Within r2SCAN with HSE06 band edges, a Li-on-Mg substitution in MgO₆Pd₂Pt in Cmmm is found to have an acceptor ionization energy (0/-1) of 0.01 eV and a (0/-1) charge transition level below the CBM of 0.48 eV.
Within r2SCAN meta-GGA, BiScO4 in P2/c is found to have a static εr of 17.7.
Within r2SCAN+rVV10, the Mg(0001)/BaSe(100) interface is found to have a minimum interfacial distance of 2.73 Å and an interfacial dipole shift of 1.15 eV.
Within r2SCAN meta-GGA, Co₃CrTi₄ in P4/mmm is found to have a Ti 3d partial density of states at the Fermi level per eV per Ti atom of 0.60, a Cr 3d partial density of states at the Fermi level per eV per Cr atom of 0.58 and a Co 3d partial density of states at the Fermi level per eV per Co atom of 0.18.
Within r2SCAN+rVV10, Hg₄Se₃Te in Pmn2₁ is found to have a crystal elongation from the Wulff construction of 1.45, a flatness of the equilibrium crystal shape of 1.02, an area-weighted mean surface energy from the Wulff construction of 0.28 J m⁻², a formation energy ΔEf for a 5 nm crystallite of -0.135 eV per atom and a Wulff shape sphericity Ψ of 0.93.
Within MACE-MPA-0 (machine-learned potential), Mo₅Ta₃ in Imm2 (P = 2 GPa) is found to have a volume per atom of 16.4 Å³ per atom.
Within PBEsol, with the gap widened to HSE06's, CdI2-type S₂Si in P3̄m1 is found to have a high-frequency dielectric constant with the band gap corrected to the HSE06 value of 6.2 and a static dielectric constant ε0 with a scissor correction to the HSE06 gap of 10.6.
Within DFT (PBEsol), Al₃CoCuHf₃Pd in P6̄ is found to have a volume per atom of 15.9 Å³ per atom.